* FeCr(PO4)2 in P21/m: r2SCAN+U conventional cell volume 265.2 Å³, number of formula units Z 2
* YAgO2 in P63/mmc: DFT (PBEsol) unit cell volume 129.1 Å³, number of atoms in the cell 8
* RuS in P4/nmm: rVV10 unit-cell volume (Z = 2) 74.87 Å³
* C15H18ClNO2 in P21: r2SCAN+rVV10 cell volume (74 atoms) 634.2 Å³
* Ca2In(OH)S3 in R-3m: HSE06+D3 unit cell volume (hexagonal axes, Z = 6) 876.5 Å³
* InAl2Sb3 in P63mc: r2SCAN+rVV10 volume of the conventional unit cell 370.9 Å³, number of formula units Z 2, volume per atom 30.91 Å³
* LaAuGe in P-6m2: DFT (PBEsol) conventional cell volume 69.68 Å³, number of formula units Z 1
* TaNbV4N6 in Amm2: r2SCAN meta-GGA volume of the unit cell 222.7 Å³, number of formula units Z 2, volume per atom 9.279 Å³
* Cs4IrSO3 in Cm: SevenNet-0 (machine-learned potential) cell volume 540.3 Å³, number of formula units Z 2
* In2SeS2 in Cm: r2SCAN+rVV10 cell volume V 236.2 Å³, number of formula units Z 2, volume per atom 23.62 Å³
* CaAg4Sb2 in R-3m: r2SCAN meta-GGA unit cell volume (hexagonal axes) 469.6 Å³, number of atoms in the cell 21, volume per atom 22.36 Å³
* Ir3Zn2Al in P-3m1: DFT (PBEsol) cell volume V (Z = 1) 80.10 Å³
* Sc3GaO6 in R3: DFT (PBE) conventional cell volume (hexagonal axes) 344.8 Å³, number of atoms in the cell 30
* Heusler LaCu2In: r2SCAN meta-GGA conventional cell volume 321.8 Å³, number of atoms in the cell 16, volume per atom 20.12 Å³
* LaAg2BiS4 in P2/m: MACE-MPA-0 (machine-learned potential) unit cell volume 185.3 Å³, number of formula units Z 1
* FeIrSi in Pnma: r2SCAN meta-GGA volume of the unit cell (12 atoms) 163.8 Å³